First-principles data

tetragonal CaBe₂N₂ (I4/mcm, no. 140) by LAK -> cell volume V (Z = 4) 212.0 Å³
orthorhombic Sn₃SiC (Ima2, no. 46) by PET-OMat-S (machine-learned potential) -> cell volume V 421.9 Å³, number of formula units Z 4